tetragonal Ag2MgTiS4 (space group No. 82); DFT-r2SCAN; mean phonon frequency (Ag) 66 cm-1; mean phonon frequency (Mg) 246 cm-1; mean phonon frequency (Ti) 270 cm-1; mean phonon frequency (S) 237 cm-1
tetragonal Cs2KPdF6 (space group No. 139); r2SCAN shifted to the HSE06 gap; onset of direct absorption at 1 per μm 3.45 eV; theoretical onset above band gap 0.53 eV; onset of direct absorption at 10 per μm 6.05 eV; direct absorption at 589 nm 0.00 per μm; efficiency of an ideal solar cell 0.5 μm thick by direct absorption 1.0 %
Li6LaPd2 (space group P4/mmm); DFT-r2SCAN; quadrupole coupling size (Pd) 161 MHz; highest NQR line (Pd) 48.3 MHz
tetragonal Nb3WMo4 (space group No. 123); PET-MAD-S 1.6 (machine-learned potential); lowest optical phonon at the zone centre (negative if imaginary) 58.90 cm⁻¹
monoclinic Sc3NiSi3 (space group No. 12); DFT-r2SCAN; rms displacement along one axis at 298 K (Sc) 0.072 Å; rms displacement along one axis at 298 K (Ni) 0.083 Å; rms displacement along one axis at 298 K (Si) 0.073 Å
monoclinic Tl4HgPu3O12 (space group No. 12); r2SCAN+U; electrons per atom (filled shells, Tl 6s) 1.8; band centre from the valence band top (filled shells, Tl 6s) -3.02 eV; electrons per atom (filled shells, Tl 6p) 0.5; band centre from the valence band top (filled shells, Tl 6p) -3.15 eV; electrons per atom (filled shells, Hg 5d) 9.8; band centre from the valence band top (filled shells, Hg 5d) -5.69 eV
zeta′-Au5Sn, +1.5% shear deformation between [0001] and [1-100]; DFT-PBEsol; reflectance at 589 nm 69.19 %; refractive index at 589 nm 1.784; extinction coefficient at 589 nm 3.925; refractive index at 193 nm 1.588; extinction coefficient at 193 nm 1.745
LiNd2OsO6 (space group P21/c); DFT-r2SCAN (remark: 4f levels left out; 4f moments left out); gap slope with pressure -17.2 meV/GPa; theoretical gap slope with log volume 2.09 eV; theoretical least direct gap slope with log volume 2.09 eV; log moment slope with log volume 0.13; hydrostatic bulk modulus 122 GPa
tetragonal Na2PdIn8 (space group No. 123); DFT-r2SCAN; permittivity at 633 nm (ε1) -28; permittivity at 633 nm (ε2) 19
monoclinic CsNa2Te2 (space group No. 11); r2SCAN+rVV10; daylight through a 10 nm film 90 %; width of hyperbolic range 1.09 eV; mean interband ε2 from 800 to 2500 nm 0.08
A15 Ti3Hg (space group Pm-3n); DFT-r2SCAN; net magnetic moment 0.00 μB/atom
orthorhombic Te2SeO7 (space group No. 31), self-trapped hole; r2SCAN+rVV10; trapping energy 0.43 eV; level above valence band 1.57 eV; distortion energy 1.14 eV; hopping barrier 0.22 eV
CdUO4 (space group Cmmm); DFT-r2SCAN; mean phonon frequency (Cd) 129 cm-1; mean phonon frequency (U) 159 cm-1; mean phonon frequency (O) 375 cm-1
Nb7Co6 (space group R-3m), (01-12) surface, ending in NbCo2 over Nb; DFT-r2SCAN; moment within spheres of topmost atoms (Co) 1.70 μB
Re2Mn3Si (space group P63/mmc); DFT-r2SCAN; largest atomic moment 2.40 μB; magnetisation 0.00 T; size of the spin polarisation at Fermi level 0.00 %; lead of parallel spins over the best other order -35 meV per magnetic atom
tetragonal Mg4Cu (space group No. 87); DFT-r2SCAN; elastic constant (C11) 68.5 GPa; elastic constant (C12) 29.4 GPa; elastic constant (C13) 38.4 GPa; elastic constant (C33) 84.1 GPa; elastic constant (C44) 46.4 GPa; elastic constant (C66) 22.7 GPa
GaSiSe (space group R-3m); r2SCAN+D4; volume 23.2 Å³/atom
cubic Ce3SiCl3 (space group No. 221); r2SCAN+rVV10; volume 28.5 Å³/atom
4H-aluminum nitride, native Al interstitial, at the chemical potential limit most favorable to the defect; r2SCAN with HSE06 band edges (remark: further charges may be stable); formation energy with Fermi level at valence band top (charge +3) -3.26 eV; formation energy with Fermi level at valence band top (charge +1) 4.91 eV
triclinic Zn2In3Ga4 (space group No. 2); DFT-r2SCAN; field gradient Vzz (Zn) 5.89 ×10²¹ V/m²; field gradient's asymmetry (Zn) 0.55; quadrupole coupling size (Zn) 17.4 MHz; highest NQR line (Zn) 4.95 MHz
P-4m2 AlInP2(100) [zincblende (110)] on P3121 BaZnO2(01-12); r2SCAN+rVV10 with HSE06 band edges; valence offset (film less substrate) 1.21 eV; conduction offset (film less substrate) -0.586 eV
cubic Ba2MgSeO6 (space group No. 225); SevenNet-l3i5 (machine-learned potential); volume 13.2 Å³/atom
Co2P (space group Pnma), (101) surface, ending in CoP over Co; DFT-r2SCAN; outer atoms move out from slab middle (Co) -0.24 Å; outer atoms move out from slab middle (P) -0.01 Å
triclinic KLiHg2F8 (space group No. 2); DFT-HSE06; sizes of the largest moments within atomic spheres (Hg) 0.35 μB; sizes of the largest moments within atomic spheres (F) 0.17 μB